matlockite lead chloride fluoride by r2SCAN -> m* of holes parallel to the (001) plane 0.83 mₑ, effective mass of holes in the c direction 9.7 mₑ
trigonal Sr3Mg2Cu2As4 (P-3m1), point defect La_Sr, 1a site (0, 0, 0), most favorable growth conditions for the defect by r2SCAN with HSE06 band edges (remark: further charges may be stable) -> formation energy at the VBM for charge state +1 0.28 eV
tetragonal ordered Ca4Sb0.5As2.5 (I-4) by r2SCAN+rVV10 -> As 4p orbital occupancy per atom 4.8, mean energy of the filled arsenic 4p states measured from the Fermi level -1.26 eV
winstanleyite (titanium tellurite) by r2SCAN -> calculated lowest direct bandgap including spin-orbit interaction 3.11 eV
cubic TaFeAs (F-43m), gap: HSE06, wavelength: 365, period: 100, width: 30, height: 150 by an index that was given by hand (remark: with an index that was given by hand) -> ER of the wire-grid polarizer (WGP) at 365 nm 49.7 dB, wire-grid transmission for the passed polarisation at 365 nm 56 %, thin-film refractive index (n) at λ = 365 nm 4.68, k (film, λ = 365 nm) 3.45
trigonal In3AlGa2P3Sb3 (P31c) by r2SCAN -> orientationally averaged effective hole mass (harmonic average) 0.145 mₑ, E_rel (reference: P31m ordering, 67% unlike pairs) -0.021 meV/atom
rutile titanium(IV) oxide, interstitial Cl (Cl_i) diffusion, 1- charge state by HSE06 (remark: r2SCAN's barrier changed by +0.42 eV from the smaller supercell to the larger, so it may not be converged in the cell's size; In r2SCAN another form that isn't compact lies up to 0.5 eV below the one that the barrier counts from) -> 3D migration energy barrier Em 1.44 eV
K2Ir3O9 (I23) by r2SCAN -> average partial charge on potassium by Bader partitioning 0.89 e, average partial charge on iridium by Bader partitioning 2.15 e, average partial charge on oxygen by Bader partitioning -0.92 e
MnNi9Sn2 (P4/mmm) by r2SCAN -> bulk resistivity times mean free path along the axis where the product is largest 18.7 ×10⁻¹⁶ Ω m², transport spin polarisation 57 %
cubic Ni8N (Fm-3m) by PBEsol -> EPC constant λ for minority-spin electrons 0.21, minority-spin transport electron-phonon coupling constant 0.22
tetragonal Mg14NiFeO16 (P4/mmm) by r2SCAN+U -> calculated band gap 2.85 eV
trigonal GeIrO3 (P-31m) by r2SCAN -> density 7.84 g/cm³, E_compound − E_competing phases 410 meV/atom, E_coh per atom 4.87 eV/atom
tetragonal ordered BaCu2Sb1.5As0.5 (P-4m2) by r2SCAN -> volume per atom 22.8 A^3/atom
monoclinic CsAuS3 (C2/c) by r2SCAN+rVV10 -> √⟨u²⟩ per Cartesian component for Cs at 298 K 0.183 Å, √⟨u²⟩ per Cartesian component for Au at 298 K 0.155 Å, √⟨u²⟩ per Cartesian component for S at 298 K 0.169 Å
BiAlSiO5 (P21/c), (101) surface by r2SCAN -> γ_surf 0.90 J/m^2
Sr2Ga2TaSbO10 (P2/c), (10-2) surface by r2SCAN -> γ_surf 1.26 J/m^2
GaV4N2S (P-6m2) by r2SCAN -> mean Bader atomic volume of gallium 20.0 Å³, mean Bader atomic volume of vanadium 9.2 Å³, mean Bader atomic volume of nitrogen 10.4 Å³, mean Bader atomic volume of sulfur 17.5 Å³
hexagonal HfRuGe (P-6m2) by RPA@r2SCAN -> ΔEf -0.54 eV/atom
triclinic BaAu2SiSe3S (P1) by r2SCAN+rVV10 and r2SCAN -> frequency of the most intense IR-active phonon 392 1/cm, maximum IR mode intensity 467 km/mol, total infrared absorption intensity 1544 km/mol, highest polar LO phonon frequency 498 1/cm
Ca4P2O(001)/BeO(10-10) heterointerface, coincidence cell 2 by r2SCAN+rVV10 with HSE06 band edges -> valence-band offset (Ca4P2O minus BeO) 3.72 eV, conduction-band offset (Ca4P2O minus BeO) -3.84 eV
tetragonal CoNiAl2 (P4/mmm) by r2SCAN -> volume per atom 11.6 A^3/atom
rhombohedral Nb2Ru3Ge2 (R3m), (10-11) surface, terminated by Nb over Ru, Ge, Ru, Nb and Ru, from the bulk band edges by r2SCAN -> surface ionization potential 3.45 eV
Sc4GeAsTe2 (P2/m) by vdW-DF-cx -> mean density of states in a window of roughly ±0.2 eV centred on EF 0.334 states/eV per atom
cubic WAg (Pm-3m) by r2SCAN -> calculated band gap 0.00 eV
CoC6O2N6H8 (C2/m) by r2SCAN+rVV10 -> Nv at 300 K 1.2e+20 cm⁻³, energy offset ΔE to the next same-spin valence band 0.15 eV, energy separation between the spin-up and spin-down valence-band maxima 0.95 eV
orthorhombic PbHgS (Cmme) by r2SCAN+rVV10 -> color coordinate difference a* − b* 7.0
PbPaF7 (P21/m) by r2SCAN -> NN Pa–F separation 2.12 Å, NN Pb–F separation 2.37 Å
tellurite (tellurium(IV) oxide), point defect S_O, Wyck. 8c, x/a = 0.21, y/b = 0.08, z/c = 0.67 by HSE06 (remark: further charges may be stable) -> trap level Et − Ev (4+/2+) 0.90 eV, trap depth Ec − Et (4+/2+) 2.40 eV, trap level Et − Ev (2+/0) 0.90 eV, trap depth Ec − Et (2+/0) 2.39 eV
monoclinic Sr2ScPaS6 (P2_1/c) by r2SCAN+rVV10 -> energy above the ground-state hull 0.0 meV/atom, E_coh per atom 5.55 eV/atom, density 4.35 g/cm³, ΔEf with SOC -2.220 eV/atom
B3 magnesium monosulfide by r2SCAN+rVV10 -> maximum acousto-optic figure of merit M2 for longitudinal waves 0.23 10⁻¹⁵ s³/kg, largest Brillouin scattering figure of merit n⁷p²/ρv 20.4 10⁻⁹ m² s/kg, pressure coefficient of the mean refractive index 1.61 10⁻³ per GPa, stress-optical constant C_max 5.80 per TPa
rhombohedral Sn2Hg2ZnS5 (R3m) by r2SCAN -> density 5.177 g/cm³, mean NN distance 2.525 Å, unit cell dimension a 4.037 Å, c-axis length 58.91 Å, mean distance between the tin site and the 4 closest atoms 2.871 Å
tetragonal LuCo2Ge2 (I4/mmm), uniaxially strained by -3% along [001] by MACE-MPA-0 (machine-learned potential) -> lowest q = 0 optical phonon frequency ν_opt (minus sign if imaginary) 83.73 1/cm